First-principles data

## NiCoZr₂ (space group P2₁/m, monoclinic)
HSE06 results
calculated band gap: 0.0 eV

## Nd2Sm2NICl4 (space group C2/m)
HSE06 results
remark: 4f levels left out
calculated band gap: 0.0 eV

## UY₂N₃ (space group Immm, orthorhombic)
HSE06 results
calculated band gap: 0.0 eV

## rock salt GaTe, (001) surface plane, slab thickness = 11.6 Å
HSE06 results
calculated band gap: 0.0 eV
measured: bulk GaTe (monoclinic, C2/m): band gap 1.8 eV (direct)